Computed values

TiAuAl in F-43m, no. 216 by EAM (force field) -> cell volume (12 atoms) 249.0 Å³
Lu2Zr2S7 in Fd-3m by PBEsol -> unit-cell volume (Z = 8) 1960 Å³
β-quartz SiO₂ by PBE -> unit-cell volume (9 atoms) 126.2 Å³
Cs₂NiCl₄ in I4/mmm, no. 139 by PBE -> volume of the conventional unit cell (Z = 2) 429.1 Å³
C₁₆H₁₆N₂O₄ in P-1, no. 2 by r²SCAN+rVV10 -> volume of the unit cell (Z = 1) 328.3 Å³, volume per atom 8.640 Å³
Lu₂Cu₂SeS₃ in P3m1, no. 156 by r2SCAN -> cell volume V 159.8 Å³, number of formula units Z 1, volume per atom 19.97 Å³
AgAsSe₂ in R-3m, no. 166 by PBE -> unit cell volume (hexagonal axes, 12 atoms) 263.6 Å³
alpha-GeTe by LDA -> unit cell volume (hexagonal axes) 151.4 Å³, number of formula units Z 3
Ni₅Pt₂Ga₂ in C2/m, no. 12 by r2SCAN -> volume of the unit cell (18 atoms) 221.4 Å³, volume per atom 12.30 Å³
Ni₂InSn₂ in Pmmn, no. 59 by PBEsol -> unit cell volume 178.0 Å³, number of formula units Z 2
Li₂MgIn in Fm-3m, no. 225 by LDA -> conventional cell volume 275.8 Å³, number of atoms in the cell 16
Co2Ni2GeSi in P4mm by HSE06 (remark: doubtful) -> unit-cell volume 72.94 Å³, number of atoms in the cell 6
Hf₃CoNi₂Si₃ in P3m1, no. 156 by PBEsol -> cell volume V 143.7 Å³, number of formula units Z 1
BiCu3I6 in P-31m by r²SCAN+rVV10 -> unit-cell volume (Z = 2) 647.8 Å³
Ba₂Pd in P6₃/mmc, no. 194 by r2SCAN -> cell volume V (Z = 2) 273.1 Å³
Ti₃MoNi₂ in P4/mmm, no. 123 by r2SCAN -> cell volume 84.95 Å³, number of atoms in the cell 6
Ba₂ZnMoO₆ in Fm-3m, no. 225 by r²SCAN+U -> volume of the unit cell (40 atoms) 533.6 Å³
La2MgSnO6 in R-3 by r²SCANh -> unit-cell volume (hexagonal axes) 384.3 Å³, number of atoms in the cell 30, volume per atom 12.81 Å³
ScYN₂ in P3m1, no. 156 by PET-MAD-S 1.6 (machine-learned potential) -> cell volume 155.9 Å³, number of atoms in the cell 12, volume per atom 12.99 Å³
LiRhCu2 in Cmmm by r2SCAN -> conventional cell volume 98.24 Å³, number of atoms in the cell 8
PdRhSe₃ in R-3, no. 148 by r2SCAN -> volume of the unit cell (hexagonal axes, Z = 6) 593.4 Å³, volume per atom 19.78 Å³
Si2ON2 in Cmc21 by BLYP -> volume of the unit cell 247.4 Å³, number of formula units Z 4
FeCo₃ in Pm-3m, no. 221 by revPBE -> cell volume (4 atoms) 45.52 Å³
Zn₂GaIn₃O₈ in R-3m, no. 166 by r²SCAN+D4 -> unit-cell volume (hexagonal axes) 507.6 Å³, number of atoms in the cell 42